Simulation summary

Q: What does r2SCAN give for LiCoC4O4 [P-43m, no. 215]?
A: The cell volume is 171.6 Å³ and the number of atoms in the cell is 10.

Task: estimate the r2SCAN result for BaSr3Zn2 [P4mm, no. 99].
Answer: cell volume 233.2 Å³ and number of formula units Z 1